monoclinic Sr<sub>2</sub>HgO<sub>2</sub>I<sub>2</sub> (C2/m) by r2SCAN+rVV10 → abs(C<sub>Q</sub>) for O 7.69 MHz, highest ν<sub>NQR</sub>(O) 2.31 MHz, principal EFG component V<sub>zz</sub> at the I site 5.90 ×10²¹ V/m², quadrupole asymmetry parameter for iodine 0.18, abs(C<sub>Q</sub>) for I 98.2 MHz, highest ν<sub>NQR</sub>(I) 29.3 MHz
rhombohedral Y<sub>4</sub>CuZn<sub>2</sub>Ga (R-3m) by r2SCAN → abs(C<sub>Q</sub>) for Zn 0.826 MHz, highest ν<sub>NQR</sub>(Zn) 0.248 MHz, principal EFG component V<sub>zz</sub> at the Ga site -0.79 ×10²¹ V/m², quadrupole asymmetry parameter for gallium 0.00, abs(C<sub>Q</sub>) for Ga 3.27 MHz, highest ν<sub>NQR</sub>(Ga) 1.63 MHz
monoclinic C<sub>9</sub>H<sub>6</sub>BrClO (P2<sub>1</sub>/c) by r2SCAN+rVV10 → abs(C<sub>Q</sub>) for Br 556 MHz, highest ν<sub>NQR</sub>(Br) 278 MHz, principal EFG component V<sub>zz</sub> at the Cl site 36.6 ×10²¹ V/m², quadrupole asymmetry parameter for chlorine 0.02, abs(C<sub>Q</sub>) for Cl 72.3 MHz, highest ν<sub>NQR</sub>(Cl) 36.2 MHz
Co4TmB4 (P42/nmc, no. 137) by r2SCAN → abs(C<sub>Q</sub>) for B 0.545 MHz, highest ν<sub>NQR</sub>(B) 0.282 MHz
hexagonal Zr<sub>6</sub>CoPd<sub>2</sub> (P-62m) by r2SCAN → abs(C<sub>Q</sub>) for Pd 101 MHz, highest ν<sub>NQR</sub>(Pd) 30.2 MHz
orthorhombic SnAtBr (Pnma) by r2SCAN+rVV10 → abs(C<sub>Q</sub>) for Br 119 MHz, highest ν<sub>NQR</sub>(Br) 59.6 MHz
trigonal KIrBeH<sub>6</sub> (P312) by r2SCAN → abs(C<sub>Q</sub>) for Be 0.814 MHz, highest ν<sub>NQR</sub>(Be) 0.407 MHz, principal EFG component V<sub>zz</sub> at the H site 1.24 ×10²¹ V/m², quadrupole asymmetry parameter for hydrogen 0.41, abs(C<sub>Q</sub>) for H 0.085 MHz, highest ν<sub>NQR</sub>(H) 0.073 MHz
orthorhombic MgScGaS<sub>4</sub> (Pnma) by r2SCAN → abs(C<sub>Q</sub>) for Sc 3.05 MHz, highest ν<sub>NQR</sub>(Sc) 0.605 MHz, principal EFG component V<sub>zz</sub> at the Ga site 2.37 ×10²¹ V/m², quadrupole asymmetry parameter for gallium 0.09, abs(C<sub>Q</sub>) for Ga 9.79 MHz, highest ν<sub>NQR</sub>(Ga) 4.90 MHz
orthorhombic Ag<sub>5</sub>Zn<sub>2</sub>Al (Pbam) by r2SCAN → abs(C<sub>Q</sub>) for Al 1.71 MHz, highest ν<sub>NQR</sub>(Al) 0.500 MHz
tetragonal La<sub>2</sub>Sc<sub>4</sub>Ge<sub>3</sub>O<sub>2</sub> (I4/mmm) by r2SCAN → abs(C<sub>Q</sub>) for Sc 15.3 MHz, highest ν<sub>NQR</sub>(Sc) 3.25 MHz, principal EFG component V<sub>zz</sub> at the O site -0.67 ×10²¹ V/m², quadrupole asymmetry parameter for oxygen 0.00, abs(C<sub>Q</sub>) for O 0.416 MHz, highest ν<sub>NQR</sub>(O) 0.125 MHz
tetragonal BaCa<sub>2</sub>Mg (P4mm) by r2SCAN → abs(C<sub>Q</sub>) for Mg 0.566 MHz, highest ν<sub>NQR</sub>(Mg) 0.170 MHz
hexagonal CsGdO<sub>2</sub> (P6<sub>3</sub>/mmc) by r2SCAN → abs(C<sub>Q</sub>) for Gd 649 MHz, highest ν<sub>NQR</sub>(Gd) 325 MHz, principal EFG component V<sub>zz</sub> at the O site 0.23 ×10²¹ V/m², quadrupole asymmetry parameter for oxygen 0.05, abs(C<sub>Q</sub>) for O 0.144 MHz, highest ν<sub>NQR</sub>(O) 0.043 MHz
NaMg2TcN4 (Pmn21) by r2SCAN → abs(C<sub>Q</sub>) for Mg 3.90 MHz, highest ν<sub>NQR</sub>(Mg) 1.09 MHz, principal EFG component V<sub>zz</sub> at the Tc site -5.66 ×10²¹ V/m², quadrupole asymmetry parameter for technetium 0.06, abs(C<sub>Q</sub>) for Tc 17.6 MHz, highest ν<sub>NQR</sub>(Tc) 2.94 MHz
monoclinic Ba<sub>2</sub>N<sub>2</sub>Se (C2/c) by r2SCAN+rVV10 → abs(C<sub>Q</sub>) for N 0.735 MHz, highest ν<sub>NQR</sub>(N) 0.605 MHz, principal EFG component V<sub>zz</sub> at the Se site 1.63 ×10²¹ V/m², quadrupole asymmetry parameter for selenium 0.48
orthorhombic BiMn<sub>2</sub>Se<sub>4</sub> (Cmcm) by r2SCAN → abs(C<sub>Q</sub>) for Mn 20.0 MHz, highest ν<sub>NQR</sub>(Mn) 5.98 MHz
monoclinic InGaBr<sub>3</sub> (P2<sub>1</sub>/c) by r2SCAN+rVV10 → abs(C<sub>Q</sub>) for Ga 37.9 MHz, highest ν<sub>NQR</sub>(Ga) 19.0 MHz